Simulation summary

Calculations on mobile electrons in GeIn$_7$O$_8$Rh [F$\bar{4}$3m] with HSE06 + spin-orbit coupling yield a Seebeck coefficient at 300 K (doping 1e+18 per cm³) of -292 μV/K, a Seebeck coefficient at 300 K (doping 1e+19 per cm³) of -120 μV/K and a Seebeck coefficient at 300 K (doping 1e+20 per cm³) of -32 μV/K.

With r²SCAN + spin-orbit coupling, we obtain for p-type conduction in β-tin monoselenide [Cmcm] (remark: The undoped crystal's own electrons and holes change the coefficient by 10 μV/K or more up to 10¹⁸ per cm³ at 600 K and up to 10¹⁹ at 900 K, and the second set's often at heavier doping and lower temperature too. Those values hang on the gap, and on giving electrons and holes the same relaxation time. r2SCAN usually makes a gap too narrow. HSE06 gives these bands a gap of 0.45 eV) a Seebeck coefficient at 300 K (doping 1e+18 per cm³) of 322 μV/K, a Seebeck coefficient at 300 K (doping 1e+19 per cm³) of 164 μV/K, a Seebeck coefficient at 300 K (doping 1e+20 per cm³) of 86 μV/K and a Seebeck coefficient at 300 K (doping 1e+21 per cm³) of 23 μV/K.